DFT results

r²SCAN+rVV10 run on 4H-NbSe2 (space group P-6m2) finished: sliding energy barrier = 1.62 meV/Å², sliding barrier ΔE_slide (larger value if there are two inequivalent gaps) = 1.91 meV/Å²